DFT results

r2SCAN+U+rVV10 predicts that ordered TiI1.5Cl0.5 [Pmn21] has a hole DOS mass mdh of 9.1 m0, a hole effective density of states (Nv) at 300 K of 6.9e+20 cm^-3 and an energy separation to the next valence band of the same spin of 0.00 eV. r2SCAN+rVV10 predicts that H3 Li1 Zn1 [P21/m] has a hole DOS mass mdh of 2.3 m0, a hole effective density of states (Nv) at 300 K of 8.8e+19 cm^-3 and an energy separation ΔE to the next valence band of 0.00 eV. r2SCAN+rVV10 gives At1 Se1 [P-1] a hole DOS mass mdh of 0.81 m0, a hole effective density of states (Nv) at 300 K of 1.8e+19 cm^-3 and an energy separation ΔE to the next valence band of 0.99 eV. r2SCAN+rVV10 predicts that Br1 I2 In1 [P-1] has a hole DOS mass mdh of 7.7 m0, a hole effective density of states (Nv) at 300 K of 5.4e+20 cm^-3 and an energy separation ΔE to the next valence band of 0.01 eV.